- MoN in Pnma: OFR2 cell volume V (Z = 4) 80.00 Å³
- rhombohedral Hf₂ZrCN in #160: PBEsol cell volume V (hexagonal axes) 215.4 Å³, number of formula units Z 3, volume per atom 14.36 Å³
- Si5C7 in Amm2: LDA cell volume V 295.0 Å³, number of formula units Z 2, volume per atom 12.29 Å³
- monoclinic barium plutonium chloride BaPu₂Cl₈ in #8: r2SCAN+U cell volume V 580.1 Å³, number of atoms in the cell 22, volume per atom 26.37 Å³
- cubic SiO₂ in #198: PBEsol cell volume V (Z = 8) 366.4 Å³
- rhombohedral scandium aluminum nitride ScAlN₂ in #160: PBE cell volume V (hexagonal axes) 151.7 Å³, number of formula units Z 3
- orthorhombic Sc-Hf-Ru compound ScHfRu₂ in #71: HSE06 cell volume V 131.5 Å³, number of formula units Z 2
- CrVN2 in P4/mmm: r2SCAN cell volume V (Z = 1) 35.68 Å³
- hematite (Fe₂O₃): rVV10 cell volume V (hexagonal axes) 303.9 Å³, number of atoms in the cell 30
- rhombohedral strontium silver antimonide Sr₂AgSb in #166: PET-OMat-S (machine-learned potential) cell volume V (hexagonal axes) 382.1 Å³, number of atoms in the cell 12
- rhombohedral Ge₂SeTe in #166: PBEsol cell volume V (hexagonal axes) 281.4 Å³, number of formula units Z 3
- tetragonal GaAl₂BN₄ in #82: PBEsol cell volume V 150.2 Å³, number of atoms in the cell 16, volume per atom 9.384 Å³